Computed values

Within HSE06 with spin–orbit coupling, p-type carriers in orthorhombic ScLaSrO₄ (space group Cmc2₁, orthorhombic) is found to have a S (900 K, doping 1e+18 cm⁻³) of 822 uV/K, a S (900 K, doping 1e+19 cm⁻³) of 624 uV/K, a S (900 K, doping 1e+20 cm⁻³) of 426 uV/K and a S (900 K, doping 1e+21 cm⁻³) of 235 uV/K.
Within r²SCAN, ErH3 (space group Fm-3m) is found to have an Er 5d partial density of states at the Fermi level per eV per Er atom of 0.23 and a H 1s partial density of states at the Fermi level per eV per H atom of 0.007.
The (0 0 1) surface plane of weberite Sr₂Sb₂O₇ (outermost layer a half layer of O, subsurface a half layer of Sr₂Sb₂, a half layer of O and O) was studied in r²SCAN, where its surface energy σ equals 1.56 J m⁻².
kagome Bi₅Ti₃Cs was studied in optB88-vdW, where its ΔE_f equals -0.34 eV atom⁻¹.
an YAlO₃/LaAlO₃ heterostructure grown on LaAlO₃(001) was studied in a dielectric-dependent hybrid with spin–orbit coupling, where its VBM of YAlO₃ relative to LaAlO₃ equals -0.252 eV, its calculated band gap of YAlO₃ equals 7.878 eV and its calculated band gap of LaAlO₃ equals 5.680 eV.
Within MACE-MPA-0 (machine-learned potential), tetragonal MoNbV₂ (space group P4/mmm, tetragonal) (in the unit cell of V₂NbFe) (remark: without LO-TO splitting) is found to have a highest optical phonon frequency at Γ of 288 cm-1.
tetragonal Mn₂BaN₂ (space group I4/mmm, tetragonal) (transition: Néel) was studied in HSE06 fit to orders, Monte Carlo, where its Néel temperature from HSE06 energy mapping equals 1149 K.
Within GGA-PBEsol, Cr5Ru3 (space group Cmmm) is found to have a density of states N(E) averaged over approximately E_F ± 0.2 eV of 0.937 states/eV per atom, a spin polarisation near the Fermi level of 9.68 %, a Voigt–Reuss–Hill shear modulus of 97.39 GPa, an E_VRH of 260.4 GPa, a Poisson's ratio from the Hill-averaged bulk and shear moduli of 0.337 and a speed of sound (longitudinal, polycrystalline) of 6.445 km s⁻¹.